DFT (r2SCAN) run on ZrPdZn (P-62m) finished: EFG Vzz (Zr) = -2.74 ×10²¹ V/m², Zr quadrupolar asymmetry parameter ηQ = 0.28, Zr NQCC (absolute value) = 11.7 MHz, highest NQR transition frequency for Zr = 3.45 MHz, EFG Vzz (Zn) = -1.24 ×10²¹ V/m², Zn quadrupolar asymmetry parameter ηQ = 0.99
DFT (r2SCAN) run on CuPd₂Te₂ (copper palladium telluride) (#72) finished: absorptive part of the interband relative permittivity at 0.5 eV = 92, absorptive part of the interband relative permittivity at 0.75 eV = 56, absorptive part of the interband relative permittivity at 1 eV = 36, absorptive part of the interband relative permittivity at 1.25 eV = 21, absorptive part of the interband relative permittivity at 1.5 eV = 14, absorptive part of the interband relative permittivity at 2 eV = 9.8
DFT (r2SCAN) run on FeNi12Cu3 (P4/mmm) finished: calculated band gap = 0.0 eV
DFT (r2SCAN) run on Y₁₂Zn₆Sn intermetallic (#204) finished: EFG Vzz (Y) = -4.24 ×10²¹ V/m², Y quadrupolar asymmetry parameter ηQ = 0.29, EFG Vzz (Zn) = -3.86 ×10²¹ V/m², Zn quadrupolar asymmetry parameter ηQ = 0.20, Zn NQCC (absolute value) = 11.4 MHz, highest NQR transition frequency for Zn = 3.39 MHz